When ordered MoS$_{1.5}$Se$_{0.5}$ [P3m1] (+0.5% axial strain in the [1-100] direction) is calculated with PBE+D3(BJ), the theoretical smallest direct gap is 1.306 eV.
When InSc2N3 [P3m1] is calculated with LDA, the theoretical smallest direct gap is 1.703 eV.
Experimentally, BAs (F-43m) has a smallest direct gap of 4.12 eV (298 K, ellipsometry). When wurtzite BAs [P63mc] is calculated with PBE, the theoretical smallest direct gap is 2.052 eV.
When unstrained CdTe (sphalerite, F-43m) is measured, the band gap is 1.5 eV (at Γ). When cubic CdTe (-3% axial strain in the [001] direction) is calculated with PBE0@PBE, the theoretical smallest direct gap is 2.086 eV.